HfMn2Cu2Zn intermetallic (Imm2, No. 44) by r2SCAN → DOS within ~0.4 eV of EF 0.753 states/eV per atom, largest normal-mode wavenumber at the simulation cell's Brillouin-zone center 356.5 cm⁻¹
cesium potassium lead chloride (Cs2KPb2Cl8) (P-1, No. 2) by PBEsol (remark: doubtful: the average over energy may be far from the value at the Fermi level itself, and can even change the other way) → DOS within ~0.4 eV of EF 0.305 states/eV per atom
cobalt nickel germanide (Co3Ni5Ge4) (P3m1, No. 156) by BEEF-vdW (remark: doubtful: a missing or small moment may come from starting with too little spin, or none) → DOS within ~0.4 eV of EF 0.767 states/eV per atom
TaW5Mo6 (Immm), neutral Mo-on-W antisite (site 2 of 3), 24-atom cell by r2SCAN → DOS within ~0.4 eV of EF 0.459 states/eV per atom
Sb2Ga3BP6 (Pmm2, No. 25) by PBEsol → DOS within ~0.4 eV of EF 0.148 states/eV per atom
MnFe9Co2 intermetallic (P4/mmm, No. 123), iron-site molybdenum (site 4 of 4), 1 in 18 by PBEsol → DOS within ~0.4 eV of EF 0.896 states/eV per atom, spin polarization P close to the Fermi level 8.31 %, total spin moment per cell 47.47 μB, highest spin magnetic moment among all atomic sites 2.563 μB
Zr2CuRh intermetallic (Cmmm, No. 65), 1 + 1 superlattice by BEEF-vdW → DOS within ~0.4 eV of EF 1.000 states/eV per atom
Pt3Ag5 intermetallic (P4/mmm, No. 123), silver-site magnesium (site 2 of 3), 1 in 20 by HSE06 → DOS within ~0.4 eV of EF 0.507 states/eV per atom
Sc3As2Bi (P63/mmc, No. 194), on the lattice of Sc3P2Bi by r2SCAN → DOS within ~0.4 eV of EF 0.302 states/eV per atom
HfIrCu4 (F-43m), Pd substituting for Ir, 1 in 4 by SOGGA → DOS within ~0.4 eV of EF 0.559 states/eV per atom
TiPdZn2 (Imm2) by PBEsol → DOS within ~0.4 eV of EF 0.482 states/eV per atom
MgO10 (P4/mmm) by r2SCAN-L → DOS within ~0.4 eV of EF 0.830 states/eV per atom
Ta3AlC2 MAX phase, tantalum-site hafnium (3-fold site), 4.17% Hf by TM → DOS within ~0.4 eV of EF 0.236 states/eV per atom
MnS2 (Fd-3m) by MS-PBEl → DOS within ~0.4 eV of EF 0.123 states/eV per atom, spin polarization P close to the Fermi level 10.72 %, highest spin magnetic moment among all atomic sites 3.053 μB [measured: MnS2 (Pa-3): ordered moment = 5 μB (for Mn, 4.2 K)]
manganese tungsten oxide (MnWO4) (P-1, No. 2), manganese-site copper, 1 in 6 by PBEsol → DOS within ~0.4 eV of EF 0.260 states/eV per atom, spin polarization P close to the Fermi level -0.48 %, total spin moment per cell 5.607 μB, highest spin magnetic moment among all atomic sites 3.963 μB
titanium nickel sulfide (Ti3NiS6) (P-31c, No. 163), nickel-site cobalt, 1 in 4 by r2SCAN+rVV10 → DOS within ~0.4 eV of EF 0.448 states/eV per atom
ZrTi3NbN5 (R3m) by HSE06 → DOS within ~0.4 eV of EF 0.333 states/eV per atom
tin zirconium niobium sulfide (SnZrNb2S8) (P2/m, No. 10), neutral niobium self-interstitial, 24-atom cell by optB88-vdW → DOS within ~0.4 eV of EF 0.490 states/eV per atom
niobium platinum boride (NbPtB) (Cmcm, No. 63) by PBEsol → DOS within ~0.4 eV of EF 0.404 states/eV per atom
La5Ga2 intermetallic (C2/c, No. 15), gallium-site indium, 1 in 8 by r2SCAN+SOC (remark: doubtful: the cells may differ in a second way, such as a distortion that only some of them made, so their differences needn't come from the stated change) → DOS within ~0.4 eV of EF 1.069 states/eV per atom
Sc6Ru5Fe (Immm), neutral Sc-on-Ru antisite (site 2 of 3), 24-atom cell by HISS → DOS within ~0.4 eV of EF 0.422 states/eV per atom, spin polarization P close to the Fermi level -4.57 %, total spin moment per cell 2.924 μB, highest spin magnetic moment among all atomic sites 2.575 μB
IrPt2 (C2/m) by r2SCAN → DOS within ~0.4 eV of EF 1.402 states/eV per atom
Ca2Rh3AlSi4 (P-4m2), neutral Ca vacancy, 30-atom cell by r2SCAN → DOS within ~0.4 eV of EF 0.487 states/eV per atom
Ni2In3 intermetallic (P-3m1, No. 164), indium-site tantalum (6-fold site), 1 in 18 by HSE06 → DOS within ~0.4 eV of EF 0.294 states/eV per atom
strontium nickel iridium oxide (Sr3NiIrO6) (R-3c, No. 167), nickel-site aluminum, 1 in 4 by PBEsol (remark: doubtful: the moment doesn't fit the electron count, so bands are partly filled on this k-mesh) → DOS within ~0.4 eV of EF 0.519 states/eV per atom, spin polarization P close to the Fermi level -1.56 %, total spin moment per cell 3.601 μB, highest spin magnetic moment among all atomic sites 1.310 μB
W5Ge3 (I4/mcm), +4.5% shear strain between [100] and [001] by PBEsol → DOS within ~0.4 eV of EF 0.610 states/eV per atom, strain energy 7.499 meV per atom, τ 3.546 GPa
Ge5Si5C2 (P1, No. 1), silicon-site arsenic (site 5 of 5), 1 in 10 by r2SCAN → DOS within ~0.4 eV of EF 0.171 states/eV per atom
cesium mercury bromide (Cs2HgBr) (Cmcm, No. 63) by AM05 → DOS within ~0.4 eV of EF 0.427 states/eV per atom
SnPbSi4CGe5 (R3, No. 146) by LDA → DOS within ~0.4 eV of EF 0.207 states/eV per atom
Ni3Au (C2/m) by PBEsol → DOS within ~0.4 eV of EF 1.474 states/eV per atom, spin polarization P close to the Fermi level -59.11 %, highest spin magnetic moment among all atomic sites 0.576 μB
cobalt gallium nitride (Co3GaN) (R-3m, No. 166), nitrogen-site phosphorus, 1 in 7 by r2SCAN+rVV10 → DOS within ~0.4 eV of EF 0.535 states/eV per atom, spin polarization P close to the Fermi level -36.04 %, total spin moment per cell 20.01 μB, highest spin magnetic moment among all atomic sites 1.225 μB
MnAu8Cu2 intermetallic (C2/m, No. 12) by vdW-DF2 → DOS within ~0.4 eV of EF 0.325 states/eV per atom, spin polarization P close to the Fermi level -12.52 %, highest spin magnetic moment among all atomic sites 3.787 μB